First-principles data

2H-WSe2 by G0W0@r²SCAN (with r²SCAN's spin-orbit coupling added) => minimum vertical band gap from one-shot GW with spin-orbit coupling 1.71 eV, smallest vertical gap minus band gap by single-shot GW including spin-orbit effects 0.32 eV
SrSeS2 in P-421m, No. 113 by G0W0@r²SCAN (with r²SCAN's spin-orbit coupling added) => minimum vertical band gap from one-shot GW with spin-orbit coupling 2.71 eV, smallest vertical gap minus band gap by single-shot GW including spin-orbit effects 0.00 eV
CaZn2P2 in P-3m1 by G0W0@r²SCAN (with r²SCAN's spin-orbit coupling added) => minimum vertical band gap from one-shot GW with spin-orbit coupling 2.05 eV, smallest vertical gap minus band gap by single-shot GW including spin-orbit effects 0.31 eV
thallium indium selenide TlIn5Se7 in P21/m, No. 11 by G0W0@r²SCAN (with r²SCAN's spin-orbit coupling added) => minimum vertical band gap from one-shot GW with spin-orbit coupling 0.96 eV, smallest vertical gap minus band gap by single-shot GW including spin-orbit effects 0.00 eV
Sr2AlSiBO7 in P21 by G0W0@r²SCAN (with r²SCAN's spin-orbit coupling added) => minimum vertical band gap from one-shot GW with spin-orbit coupling 7.69 eV, smallest vertical gap minus band gap by single-shot GW including spin-orbit effects 0.29 eV
Zn3WN4 in Pmn21 by G0W0@r²SCAN (with r²SCAN's spin-orbit coupling added) => minimum vertical band gap from one-shot GW with spin-orbit coupling 4.00 eV, smallest vertical gap minus band gap by single-shot GW including spin-orbit effects 0.22 eV
Be2Si2C3 in I-4m2, No. 119 by G0W0@r²SCAN => minimum vertical band gap from one-shot GW with spin-orbit coupling 2.71 eV, smallest vertical gap minus band gap by single-shot GW including spin-orbit effects 0.90 eV